crystal; space group; method; result
Nb6MoCo; Pmmm; MACE-MPA-0 (machine-learned potential); "volume of the unit cell 135.7 Å³; number of formula units Z 1"
monoclinic YNiNbO₅; Pc; r2SCAN+U; volume of the unit cell (32 atoms) 381.1 Å³
tetragonal TmAgS₂; I4₁md; DFT-r2SCAN; "volume of the unit cell 340.6 Å³; number of formula units Z 4"
monoclinic Pb₂OsI₆; P2₁/c; r2SCAN+rVV10; "volume of the unit cell 614.3 Å³; number of formula units Z 2"